- MgNiSiO4 olivine, at T = 600 K: r²SCAN+U frequency ω at which the normalized cumulative κ_L of 100 nm grains reaches 50% 114 cm⁻¹, frequency ω at which the normalized cumulative κ_L of 100 nm grains reaches 90% 299 cm⁻¹
- Hf3Si (Pm-3m), (110) surface plane, terminated by half a layer of Hf, with HfSi beneath: r2SCAN meta-GGA outward displacement of the outermost Hf atoms relative to the slab centre -0.37 Å